Calculated properties

* ordered CoAlSi<sub>0.5</sub>Ge<sub>0.5</sub> (space group P4mm, no. 99), m/n superlattice, m = 1, n = 1: PBEsol+SOC calculated E<sub>gap</sub> 0.0 eV
* Mg2Ru3O8 (space group C2/m): HSE06 (remark: doubtful) calculated E<sub>gap</sub> 0.6 eV
* K<sub>3</sub>V<sub>2</sub>Br<sub>2</sub>F<sub>5</sub> (space group I4/mmm, no. 139): HSE06 calculated E<sub>gap</sub> 4.3 eV
* zincblende GaAs: evGW0 calculated E<sub>gap</sub> 1.5 eV; vs experimental value: band gap 1.43 eV (bulk)
* ordered SrNiSn<sub>0.5</sub>Si<sub>0.75</sub>Ge<sub>0.75</sub> (space group Cm, no. 8): r²SCAN calculated E<sub>gap</sub> 0.0 eV
* cesium fluorochromate (space group Cc): HSE06 calculated E<sub>gap</sub> 4.4 eV
* Ti<sub>3</sub>S<sub>4</sub>Te<sub>2</sub> (space group P-3m1, no. 164), (0001) plane strained biaxially by -2.25%: r²SCAN calculated E<sub>gap</sub> 0.0 eV
* K<sub>2</sub>Mg<sub>2</sub>O<sub>3</sub> (space group P2<sub>1</sub>/c, no. 14): HSE06 calculated E<sub>gap</sub> 4.6 eV
* InMoO<sub>4</sub>F (space group C2/m, no. 12): HSE06 calculated E<sub>gap</sub> 5.5 eV
* CaGeBr<sub>6</sub> (space group Fm-3m, no. 225), same cell size and shape as SrGeBr<sub>6</sub>: HSE06 calculated E<sub>gap</sub> 0.9 eV
* C<sub>12</sub>H<sub>17</sub>NS (space group P2<sub>1</sub>, no. 4): HSE06 calculated E<sub>gap</sub> 4.5 eV
* La5YTe6 (space group C2/m): r2SCAN+rVV10 calculated E<sub>gap</sub> 0.0 eV
* C<sub>28</sub>H<sub>30</sub>O<sub>2</sub>S<sub>2</sub> (space group P-1, no. 2): HSE06 calculated E<sub>gap</sub> 1.4 eV
* CaMnOSe (space group Pca2<sub>1</sub>, no. 29): HSE06 calculated E<sub>gap</sub> 3.2 eV
* AuIn<sub>5</sub>S<sub>8</sub> (space group F-43m, no. 216): HSE06 calculated E<sub>gap</sub> 0.6 eV
* Ru<sub>4</sub>CoNi<sub>3</sub> (space group Imm2, no. 44), 20 GPa: r²SCAN calculated E<sub>gap</sub> 0.0 eV